DFT results

r2SCAN + spin-orbit coupling gives HgCdTe2 (Pmn21) (remark: The undoped crystal's own electrons and holes change the coefficient by 10 μV/K or more up to 10¹⁸ per cm³ at 300 K, up to 10¹⁹ at 600 K and up to 10²⁰ at 900 K, and the second set's often at heavier doping and lower temperature too. Those values, of which some even have their sign reversed, hang on the gap, and on giving electrons and holes the same relaxation time. r2SCAN usually makes a gap too narrow. HSE06 gives these bands a gap of 0.45 eV) a Seebeck tensor component Saa at 300 K without doping of -167 uV/K, a Seebeck tensor component Saa at 600 K without doping of -112 uV/K, a Seebeck tensor component Saa at 900 K without doping of -95 uV/K, a Seebeck coefficient along b at zero doping and T = 300 K of -175 uV/K, a Seebeck coefficient along b at zero doping and T = 600 K of -114 uV/K and a Seebeck coefficient along b at zero doping and T = 900 K of -97 uV/K. HSE06 + spin-orbit coupling predicts that orthorhombic ZrSn2Se4 (Pbam, no. 55) has a Seebeck coefficient α at 900 K without doping of -31 uV/K. HSE06 + spin-orbit coupling gives cubic AuIn5S8 (F-43m, no. 216) a Seebeck coefficient α at 600 K without doping of -345 uV/K and a Seebeck coefficient α at 900 K without doping of -227 uV/K. HSE06 + spin-orbit coupling predicts that monoclinic CuCdGaS3 (Cm, no. 8) has an intrinsic S(900 K) along the σ_max axis of -176 uV/K, an intrinsic thermopower along the second most conductive direction at 900 K of -645 uV/K and an intrinsic S at T = 900 K along the principal axis with the smallest σ of -825 uV/K. r2SCAN + spin-orbit coupling predicts that monoclinic BiInSe2 (C2/m, no. 12) (remark: The undoped crystal's own electrons and holes change the coefficient by 10 μV/K or more up to 10²⁰ per cm³ at 300 K, up to 10²⁰ at 600 K and up to 10²⁰ at 900 K, and the second set's often at heavier doping and lower temperature too. Those values hang on the overlap, and on giving electrons and holes the same relaxation time. r2SCAN can close a real gap. HSE06 gives these bands no gap) has an intrinsic S at T = 300 K along the principal axis with the smallest σ of -9 uV/K, an intrinsic S at T = 600 K along the principal axis with the smallest σ of -26 uV/K and an intrinsic S at T = 900 K along the principal axis with the smallest σ of -47 uV/K. r2SCAN + spin-orbit coupling gives trigonal HgCdSe2 (P3m1, no. 156) (remark: The undoped crystal's own electrons and holes change the coefficient by 10 μV/K or more up to 10¹⁹ per cm³ at 300 K, up to 10¹⁹ at 600 K and up to 10²⁰ at 900 K, and the second set's often at heavier doping and lower temperature too. Those values, of which some even have their sign reversed, hang on the gap, and on giving electrons and holes the same relaxation time. r2SCAN usually makes a gap too narrow. HSE06 gives these bands a gap of 0.47 eV) a Seebeck tensor component Saa at 300 K without doping of -115 uV/K, a Seebeck tensor component Saa at 600 K without doping of -96 uV/K, a Seebeck tensor component Saa at 900 K without doping of -86 uV/K, a thermopower S (undoped, c direction, 300 K) of -124 uV/K, a thermopower S (undoped, c direction, 600 K) of -109 uV/K and a thermopower S (undoped, c direction, 900 K) of -102 uV/K. r2SCAN + spin-orbit coupling gives orthorhombic TiRhAs (Pnma, no. 62) (remark: The undoped crystal's own electrons and holes change the coefficient by 10 μV/K or more up to 10²¹ per cm³ at 300 K, up to 10²¹ at 600 K and up to 10²¹ at 900 K, and the second set's often at heavier doping and lower temperature too. Those values hang on the overlap, and on giving electrons and holes the same relaxation time. r2SCAN can close a real gap. HSE06 gives these bands no gap) a Seebeck tensor component Saa at 300 K without doping of 8 uV/K, a Seebeck tensor component Saa at 600 K without doping of 9 uV/K, a Seebeck tensor component Saa at 900 K without doping of 15 uV/K, a Seebeck coefficient along b at zero doping and T = 300 K of 34 uV/K, a Seebeck coefficient along b at zero doping and T = 600 K of 22 uV/K and a Seebeck coefficient along b at zero doping and T = 900 K of 18 uV/K. HSE06 + spin-orbit coupling gives InGeSe (R-3m) a Seebeck tensor component Saa at 600 K without doping of -570 uV/K, a Seebeck tensor component Saa at 900 K without doping of -395 uV/K and a thermopower S (undoped, c direction, 900 K) of 34 uV/K. r2SCAN + spin-orbit coupling predicts that orthorhombic SrRh2Ga2 (Fddd, no. 70) (remark: The undoped crystal's own electrons and holes change the coefficient by 10 μV/K or more up to 10¹⁹ per cm³ at 300 K, up to 10²⁰ at 600 K and up to 10²¹ at 900 K, and the second set's often at heavier doping and lower temperature too. Those values, of which some even have their sign reversed, hang on the gap, and on giving electrons and holes the same relaxation time. HSE06 gives these bands a gap of 0.05 eV) has a Seebeck tensor component Saa at 300 K without doping of 40 uV/K, a Seebeck tensor component Saa at 600 K without doping of 86 uV/K, a Seebeck tensor component Saa at 900 K without doping of 42 uV/K, a Seebeck coefficient along b at zero doping and T = 300 K of -42 uV/K, a Seebeck coefficient along b at zero doping and T = 600 K of -11 uV/K and a Seebeck coefficient along b at zero doping and T = 900 K of 14 uV/K. HSE06 + spin-orbit coupling predicts that monoclinic InSbS4 (P2/m, no. 10) has a Seebeck coefficient α at 600 K without doping of -208 uV/K and a Seebeck coefficient α at 900 K without doping of -251 uV/K. HSE06 + spin-orbit coupling gives hexagonal Hf2TlC (P6_3/mmc, no. 194) a Seebeck tensor component Saa at 300 K without doping of 2 uV/K, a Seebeck tensor component Saa at 900 K without doping of 10 uV/K, a thermopower S (undoped, c direction, 300 K) of -13 uV/K, a thermopower S (undoped, c direction, 600 K) of -18 uV/K and a thermopower S (undoped, c direction, 900 K) of -23 uV/K. r2SCAN + spin-orbit coupling gives rhombohedral Cd4ZnTe5 (R3m, no. 160) (remark: The undoped crystal's own electrons and holes change the coefficient by 10 μV/K or more up to 10¹⁸ per cm³ at 900 K, and the second set's often at heavier doping and lower temperature too. Those values hang on the gap, and on giving electrons and holes the same relaxation time. r2SCAN usually makes a gap too narrow. HSE06 gives these bands a gap of 1.28 eV) a Seebeck tensor component Saa at 600 K without doping of -520 uV/K and a Seebeck tensor component Saa at 900 K without doping of -359 uV/K.